At the HSE06 with spin–orbit coupling level, conduction electrons in rhombohedral ZnAlSbTe [#160] shows a (PF/τ)_max (300 K, abs(S) ≥ 100 μV/K) of 19 ×10¹⁰ W/(m K² s).